First-principles data

crystal & symmetry & functional & result \\
\hline
Maddrell's salt (NaPO3) & P21/c, #14 & r²SCAN & unit cell volume (60 atoms) 755.4 Å³ \\
Au4CuGaAs & P4/mmm, #123 & r2SCAN+SOC & unit cell volume (Z = 1) 122.3 Å³ \\
AlAsO4 & Fd-3m, #227 & PBEsol & unit cell volume (Z = 8) 504.8 Å³ \\
Ba2PdAu3Ga4 & P-4m2, #115 & HSE06 & unit cell volume (10 atoms) 226.7 Å³; volume per atom 22.67 Å³ \\
TiRhPtCu & P-1, #2 & PET-OMat-S (machine-learned potential) & unit cell volume (Z = 1) 56.48 Å³ \\
ZnIn2Te4 & I-42m, #121 & r²SCAN & unit cell volume (Z = 2) 482.6 Å³; volume per atom 34.47 Å³ \\
CuCdZnO3 & Imm2, #44 & PBE & unit cell volume (Z = 2) 158.5 Å³ \\
Mn5Co & P-62m, #189 & MACE-MPA-0 (machine-learned potential) & unit cell volume (6 atoms) 64.46 Å³; volume per atom 10.74 Å³ \\